Simulation summary

Compound & Symmetry & Functional & Result \\
\hline
B1 ScSe & - & PET-MAD-S 1.6 (machine-learned potential) & volume of the unit cell (Z = 4) 162.3 Å³ \\
AlIr2Cu21 & P2/m & PET-OMat-S (machine-learned potential) & unit cell volume 292.4 Å³; number of atoms in the cell 24 \\
CdHg2S3 & Cmc21 & r²SCAN & cell volume 619.9 Å³; number of atoms in the cell 24 \\
Hg₂Eu₂Mg & P4/mbm & PBE+U & volume of the unit cell (Z = 2) 310.7 Å³ \\
Sn₂Ir₂La & I4/mmm & SOGGA & cell volume (Z = 2) 213.2 Å³ \\
Pt2Y & Fd-3m & r²SCAN & unit-cell volume 447.8 Å³; number of atoms in the cell 24; volume per atom 18.66 Å³ \\
IrThBr & P3̄m1 & r2SCAN+rVV10 & unit cell volume (Z = 2) 166.9 Å³ \\
TiAgNaRb₂S₄ & C222 & LAK & cell volume (Z = 2) 520.0 Å³; volume per atom 28.89 Å³ \\
Mg5RhCu & C2/m & r²SCAN & cell volume V 264.5 Å³; number of atoms in the cell 14; volume per atom 18.89 Å³ \\
NbTiGeSi₃ & C222 & PBEsol & cell volume V (24 atoms) 347.5 Å³ \\
Ho2Mn2O7 & Imm2 & r2SCAN+U & unit cell volume 484.4 Å³; number of atoms in the cell 44 \\
Fe₇Ta₆ & R3̄m & EAM (force field) & conventional cell volume (hexagonal axes, Z = 3) 543.6 Å³ \\